Compound  Symmetry  Functional  Interlayer sliding barrier [meV/Å^2]  Sliding energy barrier (higher value if there are two interlayer gaps) [meV/Å^2]
Ti3CrSe8  R-3m  r2SCAN+rVV10  2.98  2.98
Ca2HfN2  R-3m  r2SCAN+rVV10  2.08  2.08